Computed values

InGaBi2 [P3m1]
functional: PET-OMat-S (machine-learned potential)
unit-cell volume: 148.6 Å³
number of atoms in the cell: 4

InGaS2 [P63mc]
functional: r²SCAN+D3(BJ)
unit-cell volume (8 atoms): 191.2 Å³
volume per atom: 23.90 Å³

Y3ZnIn2 [P4/mmm]
functional: DFT-PBEsol
unit-cell volume: 145.3 Å³
number of formula units Z: 1
volume per atom: 24.21 Å³

Zr2Ag [I4/mmm]
functional: DFT-PBE
unit-cell volume (Z = 2): 128.9 Å³

Ca2CdGeO5 [Pmm2]
functional: PET-OMAD-S (machine-learned potential)
unit-cell volume: 175.7 Å³
number of formula units Z: 1

Rh2AuGe [Fm-3m]
functional: hybrid DFT (HSE06)
unit-cell volume (Z = 4): 234.4 Å³

Au2SrSnCl6 [R-3]
functional: DFT (r2SCAN)
unit-cell volume (hexagonal axes): 872.8 Å³
number of formula units Z: 3

Mg6RhGe2H6 [P-3m1]
functional: DFT (r2SCAN)
unit-cell volume (Z = 1): 200.7 Å³
volume per atom: 13.38 Å³

tin monotelluride [Pnma]
functional: DFT (LDA)
unit-cell volume: 241.7 Å³
number of formula units Z: 4
volume per atom: 30.21 Å³

Mo3Pt [Pm-3m]
functional: PW91
unit-cell volume (Z = 1): 62.37 Å³

TiRuRhGe [F-43m]
functional: vdW-DF2
unit-cell volume (16 atoms): 246.6 Å³

C15 LaIr2
functional: hybrid DFT (HSE06)
unit-cell volume: 450.5 Å³
number of formula units Z: 8

TiCo3Pd5 [Imm2]
functional: DFT-PBEsol
unit-cell volume: 238.8 Å³
number of atoms in the cell: 18

NiSi2 [Fm-3m]
functional: TPSS
unit-cell volume: 156.9 Å³
number of formula units Z: 4
volume per atom: 13.08 Å³

La2InSi2 [C2/m]
functional: DFT-PBEsol
unit-cell volume: 495.7 Å³
number of atoms in the cell: 20

cubic perovskite PbSnO3 [Pm-3m]
functional: DFT-PBE
remark: doubtful
unit-cell volume (5 atoms): 70.46 Å³

Cs2AgSbTe4 [Fddd]
functional: DFT (r2SCAN)
unit-cell volume: 2706 Å³
number of atoms in the cell: 64

Al8SiO14 [Pmc2_1]
functional: DFT (r2SCAN)
unit-cell volume (46 atoms): 519.3 Å³

Si2O3(SO4) [I-4c2]
functional: hybrid DFT (HSE06)
unit-cell volume: 1300 Å³
number of formula units Z: 8

TaNb2W3Al2 [C2]
functional: DFT (r2SCAN)
unit-cell volume (16 atoms): 261.3 Å³

Mg7Zn2Al2 [C2/m]
functional: DFT-PBEsol
unit-cell volume (22 atoms): 430.7 Å³

Y2Co3 [Immm]
functional: DFT (r2SCAN)
unit-cell volume: 179.1 Å³
number of atoms in the cell: 10
volume per atom: 17.91 Å³

Y4PdZn [F-43m]
functional: DFT (r2SCAN)
unit-cell volume: 2478 Å³
number of atoms in the cell: 96

V4GaGe [P4/mmm]
functional: SevenNet-l3i5 (machine-learned potential)
unit-cell volume: 83.42 Å³
number of atoms in the cell: 6

copper oxoselenite [C2/m]
functional: DFT (r2SCAN)
unit-cell volume: 408.8 Å³
number of atoms in the cell: 28

HfNbCrN3 [C2/c]
functional: DFT (r2SCAN)
unit-cell volume: 253.9 Å³
number of atoms in the cell: 24

Al5NAs4 [Imm2]
functional: hybrid DFT (HSE06)
unit-cell volume (20 atoms): 394.7 Å³

Na4Sn3F10 [C2/c]
functional: DFT (r2SCAN)
unit-cell volume: 1170 Å³
number of atoms in the cell: 68

CaCdVO4 [Cm]
functional: revPBE0
unit-cell volume (14 atoms): 193.4 Å³
volume per atom: 13.82 Å³

Ga4AsSb3 [Amm2]
functional: DFT-PBEsol
unit-cell volume: 432.8 Å³
number of atoms in the cell: 16

SrSn2SbAs [C2/m]
functional: optB88-vdW
unit-cell volume (Z = 4): 647.5 Å³
volume per atom: 32.37 Å³

MnNi3 [Pmmn]
functional: MEAM (force field)
unit-cell volume: 90.67 Å³
number of formula units Z: 2